| crystal | symmetry | theory | result |
|---|---|---|---|
| WO2F | P4/mmm | r2SCAN | cell volume V (Z = 1) 57.52 Å³ |
| La2Co2Ge | R-3m | PBEsol | volume of the conventional unit cell (hexagonal axes, 15 atoms) 355.2 Å³ |
| YAgHg2F8 | I422 | r2SCAN | unit cell volume (24 atoms) 344.4 Å³; volume per atom 14.35 Å³ |
| MoCoNiSi3 | R3m | PET-OMAD-S (machine-learned potential) | volume of the unit cell (hexagonal axes) 240.0 Å³; number of atoms in the cell 18 |
| half-Heusler LuPtBi | F-43m | r2SCANh | unit cell volume 288.5 Å³; number of formula units Z 4 |
| Mg2AlTaO6 | Fm-3m | MACE-MPA-0 (machine-learned potential) | conventional cell volume (Z = 4) 445.1 Å³ |
| YCuSnTe3 | Pnma | r2SCAN+rVV10 | volume of the unit cell (24 atoms) 678.0 Å³ |
| rutile titanium dioxide | P4_2/mnm | SevenNet-0 (machine-learned potential) | conventional cell volume (Z = 2) 64.21 Å³ |
| pyrite-type SiN2 | - | GFN1-xTB (tight binding) | conventional cell volume (Z = 4) 92.43 Å³ |
| In2AsSb | P3m1 | SevenNet-l3i5 (machine-learned potential) | unit cell volume 132.0 Å³; number of atoms in the cell 4; volume per atom 33.01 Å³ |
| kesterite Ag2CdSnSe4 | - | r2SCAN+rVV10 | unit cell volume 441.1 Å³; number of formula units Z 2; volume per atom 27.57 Å³ |
| HfTi2C2N | P3m1 | SCAN | cell volume V (6 atoms) 63.78 Å³ |